DFT results

Compound & Symmetry & System & Functional & Remark & Result & observed \\
\hline
Ta2NbS6 & C2/m & - & r2SCAN+rVV10 & - & mean Bader basin volume (Ta) 12.0 Å³; mean Bader basin volume (Nb) 12.5 Å³; mean Bader basin volume (S) 24.0 Å³ & - \\
CrSn3Se6 (01-12) & R3, rhombohedral & a half layer of Se termination above Se and Se and, on the other side, a half layer of Se termination above Se and Sn & r2SCAN+rVV10 & - & mean surface energy 0.49 J/m²; mean tensile surface stress averaged over directions 0.2 N/m & - \\
FeCo5Ga4 & P4/mmm, tetragonal & +1.6% biaxial strain parallel to (100), zero out-of-plane strain & PBEsol+DMFT & - & largest lasting moment of a d shell in the paramagnet 2.555 μB; largest instantaneous moment of a d shell 2.770 μB & - \\
Cs2KSmCl6 & Fm-3m, cubic & - & r2SCAN+rVV10 & - & mean electron mass 1.50 electron masses & - \\
SrAg2 & Imma, orthorhombic & - & r2SCAN & - & field gradient Vzz (Sr) -0.72 ×10²¹ V/m²; field gradient's asymmetry (Sr) 0.00; quadrupole coupling size (Sr) 5.33 MHz; highest NQR line (Sr) 0.889 MHz; field gradient Vzz (Ag) 5.45 ×10²¹ V/m²; field gradient's asymmetry (Ag) 0.34 & - \\
Ca2Fe2O5 & R-3m & transition: Néel & HSE06 fit to orders & - & Curie-Weiss temperature by the fit to orders in HSE06 -643 K & Ca2Fe2O5 (Pnma): Curie-Weiss temperature -615 K \\
RbPb2IO6 & P21/c & - & r2SCAN & - & nearest neighbours (I–O) 1.88 Å; nearest neighbours (Pb–O) 2.39 Å; nearest neighbours (Rb–O) 2.77 Å & - \\
Ca2Pd4AgSn3 & P-4m2 & - & r2SCAN & - & reflectance (450 nm) 46 %; reflectance (550 nm) 61 %; reflectance (633 nm) 69 %; reflectance (650 nm) 70 % & - \\
indium tellurate & Pnnm, orthorhombic & T = 300 K & r2SCAN & - & lattice thermal conductivity 12 W/(m K); isotopically pure lattice thermal conductivity 12 W/(m K); lattice thermal conductivity in 100 nm grains 6.4 W/(m K); lattice thermal diffusivity 5.2 mm²/s; isochoric heat capacity 2.32 MJ/(m³ K); heat capacity weighted anharmonic linewidth percent of frequency 1.4 & - \\
Sr2CaMg9 & R-3m, rhombohedral & - & r2SCAN & - & shear modulus 17.9 GPa; Young's modulus 44.8 GPa; Poisson ratio 0.25; density 2.07 g/cm³; hydrostatic bulk modulus 29.9 GPa; universal anisotropy index 0.10 & - \\
PtZnSn & F-43m, cubic & - & r2SCAN & - & states at the Fermi level 0.36 per eV per atom & - \\
Hf2CuGe2 & C2/m, monoclinic & - & r2SCAN & - & colour CIELAB (L*) 75; colour CIELAB (a*) -1; colour CIELAB (b*) 2; colour CIELAB (C*) 2 & - \\
Mg14AgIn & P4/mmm, tetragonal & neutral vacant Mg site (site 3 of 5), vs. pure elements, 32 atoms/cell & HSE06 & doubtful: it includes the strain energy of another functional's geometry & defect formation energy 0.7 eV & - \\
rock-salt CaTe & Fm-3m & - & Boltzmann equation in r2SCAN+rVV10 & - & share of the lattice thermal conductivity that is tunnelling between modes at 300 K by the Boltzmann equation in r2SCAN 0.46 %; ratio of the best direction's lattice thermal conductivity to the worst's at 300 K by the Boltzmann equation in r2SCAN 1.00; lattice thermal conductivity in its worst direction at 300 K by the Boltzmann equation in r2SCAN 11.62 W/(m K); mean width of the phonons, as a share of their frequency, at 300 K by the Boltzmann equation in r2SCAN 1.23 %; mean lattice thermal conductivity in r2SCAN with dispersion forces at 300 K 11.62 W/(m K) & - \\
Cs2SbBr6Cl & Fm-3m, cubic & - & r2SCAN+rVV10 & - & energy above hull 80 meV/atom; cohesive energy 2.63 eV/atom; density 4.17 g/cm³; formation energy with spin-orbit coupling -1.172 eV/atom & - \\
zinc indium selenide & I-4, tetragonal & neutral vacant In site, Wyckoff position 2c at (0, 0.5, 0.25), In-rich limit & r2SCAN+rVV10 & - & unrelaxed formation energy 4.95 eV; change of net moment 1 μB & - \\